We ran r2SCAN meta-GGA on PtAu3 (space group P4/mmm) and found that its lowest zone-centre optic mode frequency (negative when imaginary) is 58.39 cm^-1, its average linear thermal expansion coefficient at 300 K is 14.52 ppm/K, its Grüneisen γ(300 K) is 3.200, its heat capacity at constant pressure (300 K) is 103.12 J/(mol K) and its entropy at 298.15 K is 189.04 J/(mol K).